Within r2SCAN+rVV10, amorphous Zn0.55In0.45O1.23 (remark: a learned potential made the glass) is found to have a density ρ of 6.195 g cm⁻³, a Young modulus of 97.364 GPa, a cation coordination number (mean) of 4.768, an average bond length of 2.073 angstrom and a formation energy of -1.639 eV per atom.
Ra8C3P3 in #166 was studied in r2SCAN, where its density ρ equals 4.81 g cm⁻³ and its atomization energy per atom equals 3.70 eV per atom.
Within r2SCAN, ZnGaGeN3 in #4 is found to have a density ρ of 6.07 g cm⁻³, an E_compound − E_competing phases of 4 meV atom⁻¹ and an atomization energy per atom of 4.17 eV per atom.
Within r2SCAN, LaTi4Se8 in #166 is found to have a density ρ of 4.90 g cm⁻³, an E_compound − E_competing phases of 29 meV atom⁻¹, an atomization energy per atom of 4.81 eV per atom and a total DOS at the Fermi energy of 0.57 per eV per atom.
ordered Ga0.5Al0.5BO3 in #15 was studied in r2SCAN, where its density ρ equals 4.30 g cm⁻³, its E_compound − E_competing phases equals 74 meV atom⁻¹ and its atomization energy per atom equals 6.13 eV per atom.
Within r2SCAN, Al8BiP7 in F-43m is found to have a density ρ of 3.06 g cm⁻³, an E_compound − E_competing phases of 63 meV atom⁻¹ and an atomization energy per atom of 4.01 eV per atom.
Within r2SCAN+rVV10, Sc4As2S3 in #12 is found to have a density ρ of 3.78 g cm⁻³, an E_compound − E_competing phases of 16 meV atom⁻¹ and a total DOS at the Fermi energy of 0.06 per eV per atom.
Within r2SCAN, CaLaIn6 in #225 is found to have a density ρ of 6.82 g cm⁻³, an E_compound − E_competing phases of 32 meV atom⁻¹, an atomization energy per atom of 3.04 eV per atom and a total DOS at the Fermi energy of 0.48 per eV per atom.
Within r2SCAN, Y4O5 in P2 is found to have a density ρ of 4.79 g cm⁻³, an E_compound − E_competing phases of 51 meV atom⁻¹ and an atomization energy per atom of 6.94 eV per atom.
Within r2SCAN, Zn4SiP4 in #115 is found to have a density ρ of 4.14 g cm⁻³, an E_compound − E_competing phases of 57 meV atom⁻¹, an atomization energy per atom of 2.95 eV per atom and a total DOS at the Fermi energy of 0.01 per eV per atom.
Pd2Al3O7 in P3 was studied in r2SCAN, where its density ρ equals 5.80 g cm⁻³, its E_compound − E_competing phases equals 86 meV atom⁻¹, its atomization energy per atom equals 5.42 eV per atom and its total DOS at the Fermi energy equals 0.06 per eV per atom.
Within r2SCAN+rVV10, amorphous Ge0.27Te0.38Se0.35 (remark: a learned potential made the glass) is found to have a density ρ of 4.88 g cm⁻³.
Within r2SCAN, ordered Ti3Cr3Ge1.5Si0.5Sb in #174 is found to have a density ρ of 6.32 g cm⁻³, an E_compound − E_competing phases of 53 meV atom⁻¹, an atomization energy per atom of 4.32 eV per atom and a total DOS at the Fermi energy of 0.34 per eV per atom.
La2Sb in I4/mmm was studied in r2SCAN+rVV10, where its density ρ equals 6.81 g cm⁻³, its E_compound − E_competing phases equals -36 meV atom⁻¹, its atomization energy per atom equals 4.84 eV per atom and its total DOS at the Fermi energy equals 0.90 per eV per atom. Measurements on it find a density of 6.87 g/cm³ (298 K, X-ray density).
Within r2SCAN, NdVGe3 in #194 is found to have a density ρ of 7.14 g cm⁻³, an E_compound − E_competing phases of -3 meV atom⁻¹ and a total DOS at the Fermi energy of 0.15 per eV per atom.
Within r2SCAN, TaReSi in #46 is found to have a density ρ of 14.71 g cm⁻³, an E_compound − E_competing phases of -38 meV atom⁻¹, an atomization energy per atom of 7.27 eV per atom and a total DOS at the Fermi energy of 0.27 per eV per atom.